Calculated properties

According to PET-OMat-S (machine-learned potential), TbNi2B2C (I4/mmm) has a unit-cell volume (12 atoms) of 130.9 Å³.